First-principles data

* Zr5TiSi4 (P4/m): HSE volume of the conventional unit cell 180.5 Å³, number of atoms in the cell 10
* Heusler LiAg2In: PET-OMat-S (machine-learned potential) conventional cell volume 294.3 Å³, number of atoms in the cell 16
* MgNbIrZn (#216): HSE cell volume (16 atoms) 248.6 Å³
* NH4PBr4 (P-1): r2SCAN+D4 conventional cell volume (20 atoms) 395.0 Å³
* NiAl2 (I4/mmm): r²SCAN conventional cell volume 78.26 Å³, number of atoms in the cell 6
* Mn4GeAs (#99): r²SCAN conventional cell volume (6 atoms) 93.66 Å³, volume per atom 15.61 Å³
* BeNi2Si (#123): r²SCAN conventional cell volume 39.26 Å³, number of formula units Z 1, volume per atom 9.815 Å³
* Ba2AlBiO6 (#225): HSE unit-cell volume (40 atoms) 531.4 Å³
* Tl2PbICl3 (Cm): AM05 conventional cell volume 549.9 Å³, number of formula units Z 2
* LuMnO3 (P63cm): rev-vdW-DF2 unit-cell volume (30 atoms) 357.0 Å³
* KLiTa2O6 (R3): GGA-PBEsol unit cell volume (hexagonal axes) 369.5 Å³, number of atoms in the cell 30
* Lu2Si2O7 (C2/m): r²SCAN volume of the unit cell 275.8 Å³, number of atoms in the cell 22, volume per atom 12.54 Å³